Calculated properties

## Y3Mg3RhCuGa (P-6)
DFT (r2SCAN) results
Y-4d N(EF) per eV per Y atom: 1.22
Rh-4d N(EF) per eV per Rh atom: 0.28
Cu-3d N(EF) per eV per Cu atom: 0.080
Ga-4s N(EF) per eV per Ga atom: 0.026
Ga-4p N(EF) per eV per Ga atom: 0.57